{"compound": "BaHg3Tl", "space_group": "I4mm", "method": "r2SCAN", "formation energy [eV per atom]": -0.4}
{"compound": "GdUN2", "space_group": "R-3m", "method": "r2SCAN", "formation energy [eV per atom]": -1.7}
{"compound": "MnH2", "space_group": "I4/mmm", "method": "r2SCAN", "formation energy [eV per atom]": 0.0}
{"compound": "hexagonal gadolinium chloride", "method": "PBE", "formation energy [eV per atom]": -2.3, "expt.": "formation enthalpy -1008 kJ/mol (298 K)"}
{"compound": "inverse spinel nickel cobaltite", "space_group": "Imma", "method": "PBE", "formation energy [eV per atom]": -0.8}
{"compound": "RbBaF3", "space_group": "R3c", "method": "HSE06", "formation energy [eV per atom]": -3.5}
{"compound": "ScInGaN3", "space_group": "P3m1", "method": "PET-MAD-S 1.6+D3(BJ) (machine-learned potential)", "formation energy [eV per atom]": -0.8}
{"compound": "LaLuO2Te", "space_group": "P4/nmm", "method": "r2SCAN+rVV10", "formation energy [eV per atom]": -3.2}
{"compound": "Cs4AuBi3", "space_group": "P2_1", "method": "r2SCAN+rVV10", "formation energy [eV per atom]": -0.5}
{"compound": "CaIrSb", "space_group": "F-43m", "method": "PBEsol", "formation energy [eV per atom]": -0.4}
{"compound": "Pt3B2", "space_group": "P6_3/mmc", "system": "no spin", "method": "r2SCAN", "formation energy [eV per atom]": -0.2}
{"compound": "La3Ni2Si2B12", "space_group": "I4/mmm", "method": "r2SCAN", "formation energy [eV per atom]": -0.6}